HSE06 hybrid DFT predicts that CaScBO₄ [P2₁/m, #11] has a calculated energy band gap of 5.38 eV. r2SCAN+rVV10 predicts that In₂GeTe [I4̄2d, #122] has a calculated energy band gap of 0.24 eV. optB86b-vdW gives BaMn2Bi2 [I4/mmm] (at 0.5 GPa) (remark: doubtful: the gap is so narrow that the bands may be crossed or inverted) a calculated energy band gap of 0.06 eV. vdW-DF3-opt2 gives LaPd₂GeSi [I4mm, #107] (fixed LaCu₂GeSi cell) a calculated energy band gap of 0.00 eV. SCAN+rVV10 gives SnPb₄S₂Te₃ [I4mm, #107] (-0.8% equibiaxial strain in (001)) a calculated energy band gap of 0.17 eV. B3LYP predicts that In₅P₂As₂Sb [Imm2, #44] has a calculated energy band gap of 0.63 eV. SCAN+rVV10 predicts that AgHgS [Ima2, #46] has a calculated energy band gap of 1.35 eV. HSE06 hybrid DFT gives C9H6Cu3O9 [P21/m] a calculated energy band gap of 3.88 eV. r2SCAN meta-GGA gives Hf₃CoN [Cmcm, #63] a calculated energy band gap of 0.00 eV. HSE06 hybrid DFT gives Sr₄SCl₆ [P4₂/nmc, #137] a calculated energy band gap of 5.21 eV. HSE06 hybrid DFT predicts that C10H12CdN4O4 [P-1] has a calculated energy band gap of 4.93 eV. HSE06 hybrid DFT predicts that PdCo2RhO6 [R3] has a calculated energy band gap of 1.14 eV. HSE06 hybrid DFT gives La2NiP2 [I4/mmm] (+3% biaxial strain in the (100) plane, other dimensions held) a calculated energy band gap of 0.00 eV. HSE06 hybrid DFT predicts that NaBiCd₂Cl₈ [P2/m, #10] has a calculated energy band gap of 4.00 eV. HSE06 hybrid DFT gives zinc metagermanate (ZnGeO₃) [Pmma, #51] a calculated energy band gap of 2.92 eV. HSE12 predicts that diindium trisulfide (In₂S₃) [Imm2, #44] (+2% [100] uniaxial strain, lateral dimensions fixed) has a calculated energy band gap of 2.20 eV. Experiment gives unstrained In2S3 (β, I41/amd) a band gap of 2.0 eV (direct). HSE06 hybrid DFT predicts that Zn₃GaAlSe₆ [R3, #146] has a calculated energy band gap of 2.58 eV. r2SCAN meta-GGA predicts that SrScAu₄Zn₂ [R3̄m, #166] has a calculated energy band gap of 0.00 eV. DFT-LDA gives CaIrZn [Imma, #74] a calculated energy band gap of 0.00 eV. HSE06 hybrid DFT predicts that Na2In2ZrS6 [C2/m] has a calculated energy band gap of 2.19 eV. HSE06 hybrid DFT predicts that CuAsS [P3̄m1, #164] (fixed CuAsSe cell) has a calculated energy band gap of 0.00 eV. HISS predicts that MgHf₄In₅(101) surface [P4/mmm, #123] (6.1 Å thick film) has a calculated energy band gap of 0.00 eV. HSE06 hybrid DFT predicts that C₂H₈Ag₂ClN₅O₃S₂ [P1̄, #2] has a calculated energy band gap of 3.73 eV. HSE06 hybrid DFT predicts that C24H21F2NO3 [P1] has a calculated energy band gap of 4.50 eV. DD-RSH-CAM predicts that Sn₂PtS₃Se₃ [Cm, #8] (external pressure of 1 GPa) has a calculated energy band gap of 1.45 eV. r2SCAN+rVV10 gives Zr₂P₄O₁₁F₆ [P2₁/m, #11] a calculated energy band gap of 4.92 eV. MS-B86bl predicts that NaKHgTe [F4̄3m, #216] has a calculated energy band gap of 1.71 eV. HSE06 hybrid DFT predicts that CsTlZnBr₄ [P2₁/m, #11] has a calculated energy band gap of 4.45 eV. HSE06 hybrid DFT gives CdSeO4 [F-43m] a calculated energy band gap of 4.37 eV. HSE06 hybrid DFT gives YMgCuP2 [P3m1] a calculated energy band gap of 0.76 eV. DD-RSH-CAM predicts that CH2ClI [Pna21] has a calculated energy band gap of 6.18 eV. r2SCAN meta-GGA predicts that ScAl3O6 [Pna21] has a calculated energy band gap of 5.61 eV.